{"compound": "β-Ba₂O₄Ti", "system": "iron at the titanium position (FeTi), 1 out of 4", "method": "PBEsol+SOC", "calculated widest gap near the Fermi level [eV]": 0.689, "calculated gap between filled and empty levels [eV]": 0.689}
{"compound": "Ag₃As", "space_group": "I4/mmm, No. 139", "method": "DFT (r2SCAN)", "interband ε2 (0.5 eV)": 45, "interband ε2 (0.75 eV)": 49, "interband ε2 (1 eV)": 32, "interband ε2 (1.25 eV)": 26, "interband ε2 (1.5 eV)": 22, "interband ε2 (2 eV)": 17}
{"compound": "MgAl2", "space_group": "P63/mmc", "method": "DFT (r2SCAN)", "unscreened plasma energy of free electrons [eV]": 6.88, "lowest plasmon [eV]": 14.19, "plasmonic quality −ε1/ε2 at 633 nm": 1.5, "sunlight absorbed by an opaque piece [%]": 14, "daylight through a 10 nm film [%]": 12, "width of hyperbolic range [eV]": 0.00}
{"compound": "Cu₃Mo₂O₉", "space_group": "Pnma, No. 62", "method": "DFT (r2SCAN)", "isochoric specific heat at 298 K [J/(g K)]": 0.504}
{"compound": "Co₄Ir₂NiRh", "space_group": "P4/mmm, No. 123", "method": "MACE-MPA-0 (machine-learned potential)", "bulk modulus [GPa]": 242}
{"compound": "6H-SeZn", "method": "DFT (r2SCAN)", "largest Pockels coefficient [pm/V]": 2.79, "largest n3r [pm/V]": 45.1, "largest n3r over the permittivity along the field [pm/V]": 4.74}
{"compound": "Fe₂Nb₃W", "space_group": "P4/mmm, No. 123", "system": "moments aligned ferromagnetically", "method": "DFT (r2SCAN)", "density of states within about 0.4 eV of the Fermi level [states/eV per atom]": 0.787, "spin polarisation near the Fermi level [%]": 22.18, "largest spin moment on one atom [μB]": 2.140}
{"compound": "monolayer phosphorene on Pd(100)", "method": "r²SCAN+rVV10 with HSE06 band edges", "remark": "the sheet didn't stay whole; this method failed a lab check: a barrier's change between two contacts, against spectra", "electron barrier [eV]": 0.490, "hole barrier [eV]": 1.03}
{"compound": "Mg₂TiZn₃", "space_group": "P4/mmm, No. 123", "method": "DFT (r2SCAN)", "colour CIELAB (L*)": 82, "colour CIELAB (a*)": 1, "colour CIELAB (b*)": 3, "colour CIELAB (C*)": 3}
{"compound": "CrMoTa₄", "space_group": "P4/mmm, No. 123", "system": "(110) surface, 11.2 Å thin film", "method": "DFT (r2SCAN)", "mean distance to the nearest neighbour [Å]": 2.652, "distance between the film's outermost nuclei [Å]": 9.023, "shortest distance between two atoms [Å]": 2.567}
{"compound": "Ca₂Cu₂Sr", "space_group": "Cmc2₁, No. 36", "method": "r²SCAN+rVV10", "unscreened plasma energy of free electrons [eV]": 3.12, "least unscreened plasma energy over polarisations [eV]": 2.83, "lowest plasmon [eV]": 8.30, "plasmonic quality −ε1/ε2 at 633 nm": 1.4, "sunlight absorbed by an opaque piece [%]": 30, "daylight through a 10 nm film [%]": 51}
{"compound": "AlAu₇", "space_group": "Fm-3m, No. 225", "method": "DFT (r2SCAN)", "interband ε2 (0.5 eV)": 76, "interband ε2 (0.75 eV)": 51, "interband ε2 (1 eV)": 17, "interband ε2 (1.25 eV)": 11, "interband ε2 (1.5 eV)": 8.1, "interband ε2 (2 eV)": 7.3}